DFT results

Q: What does r²SCAN+rVV10 give for TiSeS in R3m?
A: The energy above the convex hull is 9 meV per atom, the cohesive energy is 4.97 eV per atom, the total DOS at the Fermi energy is 0.13 per eV per atom, the bare Sommerfeld coefficient is 0.90 mJ/(mol K²) and the mass density is 4.12 g/cm^3.

Q: What does DFT-r2SCAN give for the Nb-W-Mo compound Nb$_5$W$_5$Mo$_2$ in C2/m?
A: The energy above the convex hull is 11 meV per atom, the cohesive energy is 7.01 eV per atom, the total DOS at the Fermi energy is 0.49 per eV per atom, the bare Sommerfeld coefficient is 13.9 mJ/(mol K²), the mass density is 13.14 g/cm^3 and the ΔE$_f$ with SOC is -0.064 eV per atom.

Q: What does DFT-r2SCAN give for Pd$_6$Al$_2$Ge (palladium aluminum germanide) in P4$_2$/mnm?
A: The energy above the convex hull is 87 meV per atom, the cohesive energy is 4.60 eV per atom, the total DOS at the Fermi energy is 0.41 per eV per atom, the bare Sommerfeld coefficient is 8.73 mJ/(mol K²) and the mass density is 9.72 g/cm^3.

Q: What does DFT-r2SCAN give for the Fe-Ni-Rh compound FeNiRh$_6$ in P4/mmm?
A: The energy above the convex hull is 35 meV per atom, the cohesive energy is 5.28 eV per atom, the total DOS at the Fermi energy is 1.00 per eV per atom, the bare Sommerfeld coefficient is 18.96 mJ/(mol K²) and the mass density is 11.4 g/cm^3.